At the r2SCAN+rVV10 level, amorphous Hf36La26Si26Ti12 oxide (remark: a learned potential made the glass) shows a ⟨Z*⟩ of Hf of 4.82 e, a ⟨Z*⟩ of La of 4.21 e, a ⟨Z*⟩ of O of -2.28 e, a ⟨Z*⟩ of Si of 3.44 e and a ⟨Z*⟩ of Ti of 4.51 e.
At the r2SCAN+rVV10 level, amorphous Si53Mg30Al17 oxide (remark: a learned potential made the glass) shows a ⟨Z*⟩ of Al of 2.71 e, a ⟨Z*⟩ of Mg of 2.03 e, a ⟨Z*⟩ of O of -1.68 e and a ⟨Z*⟩ of Si of 3.09 e.
At the r2SCAN+rVV10 level, a-GeSbSe (atomic ratio Ge:Sb:Se = 31:14:55) (remark: a learned potential made the glass) shows a ⟨Z*⟩ of Ge of 2.26 e, a ⟨Z*⟩ of Sb of 2.58 e and a ⟨Z*⟩ of Se of -1.96 e.
According to r2SCAN+rVV10, a-In–Ga–Mg–O (24.1 at.% In, 10 at.% Ga, 7.5 at.% Mg and 58.5 at.% O) (remark: a learned potential made the glass) has a ⟨Z*⟩ of Ga of 2.92 e, a ⟨Z*⟩ of In of 3.20 e, a ⟨Z*⟩ of Mg of 2.09 e and a ⟨Z*⟩ of O of -2.08 e.